Computed values

At the PBEsol+DMFT level, HfNbAsP (P6_3mc, #186) (using the HfZrAsP cell parameters) shows a largest persistent d-electron local moment in the paramagnet of 0.162 μB, a largest instantaneous d-shell magnetic moment of 1.761 μB and a QP mass enhancement of 1.102. According to r2SCAN+SOC, Hg(OH)F (P2_12_12_1, #19) has an undoped electrical conductivity over relaxation time along the a axis at 900 K of 0.00034 ×10¹⁸ per Ω m s, a conductivity-to-relaxation-time ratio (undoped, b direction, 900 K) of 0.00030 ×10¹⁸ per Ω m s and a σcc/τ at zero doping and T = 900 K of 0.00053 ×10¹⁸ per Ω m s. At the r2SCAN+rVV10 with HSE06 band edges level, Fm-3m MgO(100) on P42/mnm FeF2(110) shows a valence band offset of the film with respect to the substrate of -2.02 eV and a conduction band offset of the film with respect to the substrate of 0.97 eV. According to r²SCAN, the neutral O vacancy (V_O) in Ba2Nb5O9 (P4/mmm, #123) (2h site at (0.5, 0.5, 0.16), O-rich conditions) has a ΔEf of 6.43 eV. At the r²SCAN level, WC-type HfS shows a formation enthalpy of -1.71 eV atom⁻¹. According to GGA-PBEsol, a (110)-oriented WCo2Al surface (P4/mmm, #123) (5.7 Å slab) has a density of electronic states g(E) within roughly 0.2 eV on either side of the Fermi level of 0.905 states/eV per atom. At the GGA-PBEsol level, infinite-layer CaFeO2 (P4/mmm, #123) (using the CaCuO2 cell parameters) shows a density of electronic states g(E) within roughly 0.2 eV on either side of the Fermi level of 0.455 states/eV per atom, a ⟨vF⟩ of 3.711 10⁵ m/s, a spin polarisation of the electronic states near the Fermi level of -58.32 % and a maximum site-projected spin moment of 2.584 μB. According to r²SCAN, Y2MgIr4Si3 (P-4m2, #115) has an Y 4d partial density of states at the Fermi level per eV per Y atom of 0.87, an Ir 5d partial density of states at the Fermi level per eV per Ir atom of 0.43 and a Si 3p partial density of states at the Fermi level per eV per Si atom of 0.51. According to r²SCAN, LaS2 (Pnma) (at 600 K) has a lattice thermal conductivity (κl) along [100] of 1.6 W/(m K), a κ_lat (b axis) of 1.4 W/(m K) and a κph ∥ c of 1.5 W/(m K). At the r²SCAN level, RhPtZn4 (C2/m, #12) shows an ε″ (interband, 0.5 eV) of 28, an ε″ (interband, 0.75 eV) of 19, an ε″ (interband, 1 eV) of 17, an ε″ (interband, 1.25 eV) of 18, an ε″ (interband, 1.5 eV) of 15 and an ε″ (interband, 2 eV) of 14. At the r²SCAN level, Sc2Mg2AuCd3 (P-4m2) shows a Sc 3d partial density of states at the Fermi level per eV per Sc atom of 0.74, an Au 5d partial density of states at the Fermi level per eV per Au atom of 0.058 and a Cd 4d partial density of states at the Fermi level per eV per Cd atom of 0.008. According to r²SCAN, NaPb2IrO6 (R3) has a density of states at the Fermi energy of 0.23 per eV per atom. According to N12-SX, B3 BeTe (uniaxial strain ε = -1.5% along [001]) has a calculated lowest direct bandgap of 4.328 eV. Measurements on unstrained BeTe (F-43m) find a smallest direct gap of 4.2 eV. At the r2SCAN+SOC level, NaBi2Cl7 (P-1) shows a valence-band spin splitting of 0.00 meV, a valence-band spin-splitting coefficient α of 0.00 eV Å, a magnitude of the conduction-band spin splitting of 0.00 meV and a spin-splitting coefficient α for conduction electrons of 0.00 eV Å. According to r²SCAN, Ni9InSb2 (P4/mmm, #123) has a bulk modulus of 184 GPa. According to mBEEF, Mg2Fe3P (R-3m) (remark: not the ground state) has a density of electronic states g(E) within roughly 0.4 eV on either side of the Fermi level of 0.643 states/eV per atom, a spin polarisation of the electronic states near the Fermi level of -39.22 % and a maximum site-projected spin moment of 2.162 μB.